Computed values

Task: estimate the PET-OMat-S (machine-learned potential) result for Y2Sc3In3N8 in Pmm2.
Answer: conventional cell volume 206.7 Å³ and number of formula units Z 1

Task: estimate the SevenNet-l3i5 (machine-learned potential) result for Hf4Zr4Ir4CoNi3 in P-43m.
Answer: conventional cell volume (Z = 1) 274.8 Å³ and volume per atom 17.17 Å³

Q: What does PET-OMat-S (machine-learned potential) give for Ru4Ge3Si in R3?
A: The conventional cell volume (hexagonal axes) is 343.1 Å³ and the number of formula units Z is 3.

Q: What does MACE-MPA-0 (machine-learned potential) give for HfRu2P2 in I4/mmm?
A: The conventional cell volume (Z = 2) is 146.8 Å³ and the volume per atom is 14.68 Å³.